Simulation summary

We ran PBEsol+DMFT on Ti6CrCo5 in Cmmm and found that its coefficient of the T-linear term in the electronic heat capacity is 44.48 mJ/(mol K²).
When GeRh₂Sc in I4/mmm is calculated with DFT-r2SCAN, the E_hull is 19 meV per atom, the cohesive energy E_c is 5.61 eV atom⁻¹, the density of states at the Fermi level is 0.25 per eV per atom, the unrenormalized Sommerfeld coefficient γ_0 is 2.36 mJ/(mol K²) and the density is 9.03 g/cm³.
We ran PBEsol+DMFT on PdPt₇ in Fm3̄m and found that its coefficient of the T-linear term in the electronic heat capacity is 34.448 mJ/(mol K²).
We ran PBEsol+DMFT on C₃NbSiW in P3m1 and found that its coefficient of the T-linear term in the electronic heat capacity is 6.324 mJ/(mol K²).